formula; symmetry; case; method; remark; top optical phonon [cm-1]
cubic calcium metasilicate perovskite; Pm-3m; +3% equibiaxial strain in (110); B1WC; without LO-TO splitting; 733
tin titanium oxide (SnTi2O); Cmmm; -; r2SCAN; without LO-TO splitting; 520
Na4Ag3Cl8; C2/m; -; r2SCAN; "has imaginary modes; without LO-TO splitting"; 258
Rh-In compound Rh2In3; P-3m1; -0.8% strain applied along the [0001] axis; r2SCAN; without LO-TO splitting; 203
barium thioaluminate (BaAl2S4); I422; -; PET-OMAD-S (machine-learned potential); without LO-TO splitting; 497
Ti-W compound TiW; Fd-3m; -; r2SCAN; without LO-TO splitting; 266
Ga2Cu2Se3S; C2; pressurized to 4 GPa; PBEsol; without LO-TO splitting; 349
SnGeSi6; Pm; applied [100]–[001] shear of +1.5%; GFN1-xTB (tight binding); without LO-TO splitting; 469
Ba2Rh2Zn; R-3m; -2.4% biaxial strain in the (0001) plane; HISS; without LO-TO splitting; 201
Hf4AlC3; P63/mmc; -; PET-OMAD-S (machine-learned potential); without LO-TO splitting; 627
Sr2MnS3; Pnma; -; r2SCAN; without LO-TO splitting; 335
Ca2Rh3Pd; R-3m; on the lattice of Ca2Rh3Ni; PBEsol; without LO-TO splitting; 312
ScAs3Se4Te2; Cm; cell parameters taken from ScSb3Se4Te2; rVV10; without LO-TO splitting; 240
silver nickel fluoride (Ag2NiF4); Pbam; -; r2SCAN+U; without LO-TO splitting; 440
HgB2C8N8; P-3m1; +3% (0001) biaxial strain, out-of-plane dimension fixed; PET-MAD-S 1.6+D3(BJ) (machine-learned potential); without LO-TO splitting; 2195
strontium gallium oxide (SrGa4O7); C2/c; uniaxially strained by +1.6% along [001], zero transverse strain; MACE-MPA-0+D3(BJ) (machine-learned potential); without LO-TO splitting; 759